When Cs6Au2ClF3 (C2/m) is calculated with r2SCAN+rVV10, the nearest-neighbour Cs–F distance is 2.82 angstrom, the d_NN(Au–Au) is 2.89 angstrom and the nearest-neighbour Cs–Cl distance is 3.38 angstrom. When Ti5Tc4Cu (P4/mmm) is calculated with DFT-r2SCAN, the average volume of titanium atoms by Bader partitioning is 9.8 Å3, the average volume of technetium atoms by Bader partitioning is 20.2 Å3 and the average volume of copper atoms by Bader partitioning is 17.5 Å3. When K3PdRh3O8 (R-3m) is calculated with DFT-HSE06, the computed min. direct gap is 2.02 eV and the computed band gap with SOC is 1.96 eV. We ran MACE-MPA-0 (machine-learned potential) on Mn4FePtPd4 (P4mm) (on the lattice of Mn4FePtNi4) and found that its VRH shear modulus G is 57.37 GPa, its polycrystalline Young's modulus (Hill) is 155.1 GPa, its second-order elastic constant C11 is 248.9 GPa, its second-order elastic constant C12 is 169.2 GPa, its second-order elastic constant C13 is 255.6 GPa and its second-order elastic constant C33 is 323.2 GPa.